Calculated properties

Ga$_{2}$Nb$_{3}$C in No. 213; DFT-r2SCAN; heat of formation: -0.5 eV atom⁻¹
CuIrZr$_{4}$ in No. 123; DFT-HSE06 (remark: doubtful: it includes the strain energy of another functional's geometry); heat of formation: -0.4 eV atom⁻¹
FeSr$_{3}$Ge$_{2}$O$_{9}$ in No. 164; r²SCAN+U; heat of formation: -2.4 eV atom⁻¹
SrBa$_{3}$Ge$_{2}$S$_{8}$ in No. 6; DFT-r2SCAN; heat of formation: -1.7 eV atom⁻¹
Pb2SSe in P4/nmm; PET-OMat-S (machine-learned potential); heat of formation: -0.6 eV atom⁻¹
TaIrCuNi3 in R3m; LAK (remark: doubtful: it includes the strain energy of another functional's geometry); heat of formation: -0.2 eV atom⁻¹
Lu$_{3}$O$_{4}$ in No. 15; DFT-r2SCAN; heat of formation: -3.6 eV atom⁻¹
AlHfB$_{4}$ in No. 71; DFT-r2SCAN; heat of formation: -0.5 eV atom⁻¹
Ti$_{2}$Bi$_{2}$O$_{7}$ in No. 46; r²SCAN+U; heat of formation: -2.4 eV atom⁻¹
Hg$_{2}$AgSi$_{2}$F$_{13}$ in No. 2; HSEsol; heat of formation: -2.5 eV atom⁻¹
AlCa$_{3}$N$_{3}$ in No. 14; DFT-r2SCAN; heat of formation: -1.2 eV atom⁻¹
Ta$_{2}$Hf$_{6}$MgBa$_{3}$O$_{21}$ in No. 193; DFT-r2SCAN; heat of formation: -3.5 eV atom⁻¹
Pt$_{3}$Ag in No. 47; DFT-PBEsol; heat of formation: 0.0 eV atom⁻¹
AlTi$_{7}$N$_{2}$ in No. 225; DFT-PBEsol; heat of formation: -0.9 eV atom⁻¹
TlCuSe2 in I-42d; BLYP; heat of formation: -0.3 eV atom⁻¹; vs experiment: formation enthalpy -97.2 kJ/mol (298 K, EMF)
Ti$_{4}$CoS$_{8}$ in No. 12; DFT-r2SCAN; heat of formation: -1.4 eV atom⁻¹
Ni$_{5}$CaGe$_{3}$ in No. 127; DFT-r2SCAN; heat of formation: -0.4 eV atom⁻¹
Pa$_{2}$TlK$_{3}$Se$_{6}$ in No. 12; r²SCAN+rVV10; heat of formation: -1.5 eV atom⁻¹
Cs3GaTe4 in Imm2; r²SCAN+rVV10; heat of formation: -0.9 eV atom⁻¹
BaLa4Cr4TiO15 in Cmmm; r²SCAN+U; heat of formation: -3.2 eV atom⁻¹
HgCsBr$_{3}$ in No. 221; DFT-r2SCAN; heat of formation: -1.3 eV atom⁻¹
Na2AsBr5 in C2; r²SCAN+rVV10; heat of formation: -1.1 eV atom⁻¹
Ga$_{2}$Nb$_{5}$Sb in No. 140; DFT-r2SCAN; heat of formation: -0.4 eV atom⁻¹
AuScBa in No. 129; DFT-r2SCAN; heat of formation: -0.6 eV atom⁻¹